Simulation summary

| formula | space group | case | method | maximum S²σ/τ at room temperature [×10¹⁰ W/(m K² s)] | maximum S²σ/τ at 600 K [×10¹⁰ W/(m K² s)] | maximum S²σ/τ at 900 K [×10¹⁰ W/(m K² s)] |
|---|---|---|---|---|---|---|
| CaGeSe$_{2}$ | #6 | p-type conduction | HSE06 + spin-orbit coupling | 7.8 | 26 | 53 |